Computed values

c-trizirconium tetranitride (No. 220) was studied in PBEsol, with HSE06's band energies, where its percentage of n-type resistivity due to acoustic-phonon scattering, rounded to the nearest 5% equals 10 %, its electron momentum relaxation time equals 110 fs, its mobility of electrons along the most favourable axis, calculated with full matrix elements equals 450 cm²/Vs, its absolute value of the Seebeck coefficient S at n = 10¹⁸ cm⁻³ (n-type, same model) equals 380 μV/K, its m*_DOS (electrons, HSE06 bands) equals 0.64 m₀ and its weighted electron mobility μ(m*_DOS/m_e)^(3/2) equals 230 cm²/Vs.

The (100) surface of CeCoGe (No. 129) (4.1-Å-thick slab) was studied in PBEsol, where its work function Φ equals 2.9 eV.

Within r²SCAN+rVV10, t-HfO2(100)/BaTe2(112) is found to have a W_sep of 0.82 J m-2, a shortest interatomic distance across the interface of 2.67 Å and an interface dipole of -0.58 eV.

Within r2SCAN, TiRh3Ga2 (No. 65) is found to have a volume-normalised absorption cross-section of a small spherical particle in water over 400–700 nm of 9.1 μm²/μm³ and a volume-normalised absorption cross-section of a small spherical particle in water over 700–1350 nm of 5.0 μm²/μm³.

LuAg(CO3)2 (No. 15) was studied in r2SCAN, where its distance to the convex hull equals 0.0 meV/atom, its cohesive energy equals 5.87 eV atom⁻¹ and its theoretical density equals 5.64 g/cm^3.

Mg2SeTe (R3m) (-3.6% biaxial strain in the (0001) plane) was studied in PBEsol (remark: without LO-TO splitting), where its maximum zone-center phonon frequency (no LO-TO splitting) equals 313 cm⁻¹.

Within HSE06, CaZnAsN3 (Cc) is found to have a V/N of 13 Å³ per atom.

Within r²SCAN+rVV10, Rb3Ce2TmS6 (No. 12) (remark: 4f levels left out) is found to have a distance to the convex hull of 8 meV/atom, a theoretical density of 4.37 g/cm^3 and a net moment μ_net not counting the thulium 4f electrons of 0.00 μB per formula unit.

Within r2SCAN, LiMg2OsH7 (No. 194) is found to have a m_e* of 0.85 m₀.

The (100) surface of NbNiAl (Amm2) was studied in r2SCAN, where its surface energy σ equals 2.2 J m-2.

In5PSb4 (No. 65) was studied in r2SCAN, where its theoretical density equals 6.572 g/cm^3, its mean nearest-neighbour (NN) spacing equals 2.973 Å, its unit cell dimension a equals 5.753 Å, its unit-cell parameter b equals 23.69 Å, its lattice constant c equals 4.048 Å and its average P-site bond length (4 nearest neighbors) equals 2.726 Å.

Within r2SCAN, YbSiF7 (No. 4) is found to have a V/N of 12 Å³ per atom.

Pd5SnGe (No. 123) was studied in HSE06 (remark: doubtful: it includes the strain energy of another functional's geometry), where its ΔH_f equals -0.7 eV atom⁻¹.

Within HSE06, MgGa2SiN4 (No. 31) (temperature: 300) is found to have a κ_L along the highest-κ_L direction (BTE, HSE06, 300 K) of 82.30 W/mK, a mean phonon thermal conductivity κ_ph at 300 K for isotopically pure material (Boltzmann transport, HSE06) of 81.21 W/mK, a fractional four-phonon scattering rate Γ_4/Γ_tot of heat-carrying phonons at 300 K from the HSE06 Boltzmann transport equation (BTE) of 2.1 %, a phonon mean free path at which the normalized cumulative κ_L reaches 0.5 (BTE with HSE06, T = 300 K) of 434.9 nm, a κ_ph(300 K) along a from HSE06 Boltzmann transport calculations of 82.30 W/mK and a bb component of the lattice thermal conductivity tensor at 300 K (BTE with HSE06 force constants) of 72.86 W/mK.

Within MACE-MPA-0 (machine-learned potential), ZnAsP (No. 24) is found to have a softest optical mode frequency at q = 0 (negative if unstable) of 58.78 cm⁻¹.

Cs4AgAu3 (No. 25) was studied in r2SCAN, where its ΔH_f equals -0.3 eV atom⁻¹.